Simulation summary

1. K$_3$TlSe$_2$O$_8$ (P-3m1, #164): r²SCAN energy above hull (E$_{hull}$) 35 meV atom⁻¹, cohesive energy (E$_{coh}$) 3.67 eV per atom, density ρ 3.94 g/cm³, SOC-corrected formation energy -1.340 eV per atom
2. manganese rhodium vanadium oxide MnRhVO$_6$ (P-31c, #163): r2SCAN+U energy above hull (E$_{hull}$) 86 meV atom⁻¹, density ρ 5.92 g/cm³